r2SCAN meta-GGA gives SnAs₂ (space group P3̄m1, trigonal) a magnetic moment of 0.00 μB per formula unit. GAM predicts that Co6Pd2FeNi (space group Amm2) (remark: another spin order may be lower) has a magnetic moment of 14.76 μB per formula unit. r2SCAN+U predicts that K2Li3FeO4 (space group P21/c) has a magnetic moment of 0.00 μB per formula unit. HSE06 hybrid DFT predicts that Be₂MgBP₃O₁₂ (space group C2, monoclinic) has a magnetic moment of 0.00 μB per formula unit. r2SCAN+rVV10 gives uranyl molybdate (UMoO₆) (space group C2/m, monoclinic) a magnetic moment of 0.00 μB per formula unit. r2SCAN meta-GGA predicts that holmium oxyfluoride (HoOF) (space group Pnma, orthorhombic) (remark: 4f moments left out) has a magnetic moment of 0.00 μB per formula unit. r2SCAN+rVV10 gives TiIn₂Ag₂Te₄ (space group P4₂/mcm, tetragonal) a magnetic moment of 0.00 μB per formula unit. HSE06 hybrid DFT predicts that beryllium aluminum oxide (BeAl₂O₄) (space group Fd3̄m, cubic) has a magnetic moment of 0.00 μB per formula unit. r2SCAN+rVV10 predicts that SnCdCu₂Te₂Se₂ (space group Fmm2, orthorhombic) has a magnetic moment of 0.00 μB per formula unit. r2SCAN+rVV10 gives Co4Pt5Zn (space group P4/mmm) (remark: another spin order may be lower) a magnetic moment of 9.9 μB per formula unit. GGA-PBEsol gives Nb2Al3Co3 (space group P-4m2) (remark: doubtful; another spin order may be lower) a magnetic moment of 1.82 μB per formula unit. r2SCAN meta-GGA gives Be₄Cu₃Rh (space group P4/mmm, tetragonal) a magnetic moment of 0.00 μB per formula unit. r2SCAN+rVV10 predicts that ZnCu₂GeTeS₃ (space group P1, triclinic) has a magnetic moment of 0.00 μB per formula unit. r2SCAN meta-GGA gives Al₂FeZr₆H₁₀ (space group P6̄2c, hexagonal) a magnetic moment of 0.00 μB per formula unit. r2SCANh gives TaGaCs₂Se₄S (space group C2, monoclinic) a magnetic moment of 0.00 μB per formula unit. r2SCANh gives Bi₇Ca₁₂TlGe₁₂O₄₈ (space group R3̄, rhombohedral) a magnetic moment of 0.00 μB per formula unit.